First-principles data

Calculations on orthorhombic Y2GeTe4 (C222, orthorhombic) with r2SCAN+rVV10 yield a net magnetic moment per f.u. of 0.00 μB.
With SCAN, we obtain for cubic Cr3GaP (Pm-3m, cubic) (remark: another spin order may be lower) a net magnetic moment per f.u. of 8.58 μB.
Calculations on rhombohedral CuMn4S8 (R-3, rhombohedral) with DFT (r2SCAN) yield a net magnetic moment per f.u. of 9.00 μB.
With r2SCAN+rVV10, we obtain for rhombohedral La2MgNiO6 (R-3, rhombohedral) a net magnetic moment per f.u. of 0.00 μB.